Calculated properties

When ScTiZn2 (space group P4/mmm) is calculated with r²SCAN, the magnon bandwidth is 174 meV.